Calculated properties

r2SCAN run on Cu₈Pt₆CoFe [P1̄, No. 2] (remark: another spin order may be lower) finished: M_tot = 5.50 μB per formula unit
r2SCAN run on Mn₂NiYO₆ [Immm, No. 71] finished: M_tot = 6.0 μB per formula unit
r2SCAN run on GaBeCuSe₃ [Cm, No. 8] finished: M_tot = 0.00 μB per formula unit
r2SCAN run on Zn₂Hg₅TiMg₈ [Pmm2, No. 25] finished: M_tot = 0.00 μB per formula unit